First-principles data

* ZrRhPdAu (Pmmm): r²SCAN shear modulus 88.2 GPa, modulus of elasticity in tension 230 GPa, ν 0.31, density ρ 12.7 g/cm³, bulk modulus B 197 GPa, Ranganathan–Ostoja-Starzewski anisotropy index 0.32